First-principles data

crystal	symmetry	functional	colour CIELAB (L*)	colour CIELAB (a*)	colour CIELAB (b*)	colour CIELAB (C*)
Fe2Ni7	P-31m	r²SCAN	85	0.00	1	1
Sc2InC	#166	r²SCAN	74	0.00	1	1
ScZnIn2	#40	r²SCAN	84	-2	8	8
SrRu2Si2	#70	r²SCAN	71	1	-2	2
Y3Se2S2	#12	r2SCAN+rVV10	41	-2	-13	13
Ca6Pd5Pt	Cmmm	r²SCAN	85	0.00	16	16
Zr3Pd3Zn2	#193	r²SCAN	81	-1	5	5
Zr6TaRh5	#71	r²SCAN	81	1	5	5
Au2Zn5	#15	r²SCAN	88	3	4	5
YZnGa2	#63	r²SCAN	81	-1	1	1
TaRhPt	#44	r²SCAN	77	2	-3	4
SrIn5	P6/mmm	r²SCAN	93	0.00	2	2
YScGa4	#216	r²SCAN	81	-2	-2	3
BaNi5Ge2	#71	r²SCAN	79	2	3	4
ZnIn5S8	#216	r²SCAN	49	-1	-10	10
Sr2Zn3In	#69	r²SCAN	84	-2	28	28
SrMgZrPt2	#119	r²SCAN	70	6	4	7
CuAuZn3	#63	r²SCAN	89	0.00	5	5
YMgHg2	Fm-3m	r²SCAN	85	-2	6	7
LaZn2	#194	r²SCAN	88	-4	2	4
TaZn3Ga3	#166	r²SCAN	73	-2	-5	6
TaNb12Sn3	#47	r²SCAN	81	1	3	3
Pd7GaAs2	#139	r²SCAN	82	1	6	7
Mg2Ni6C	#225	r²SCAN	77	4	6	7
Ca2Zn3Al	Cm	r²SCAN	86	-2	7	7
Pd6PtIn2	#69	r²SCAN	81	1	5	5
Mg2CuIn8	P4/mmm	r²SCAN	95	0.00	0.00	0.00
LaMg2Cu2	#139	r²SCAN	86	-4	14	15
MgIr6Al5	Immm	r²SCAN	73	1	4	4
LaAu3In	#63	r²SCAN	84	2	6	6
Heusler ScCu2In	#225	r²SCAN	73	5	13	14
LaMoMnSi2	I-4m2	r²SCAN	76	0.00	1	1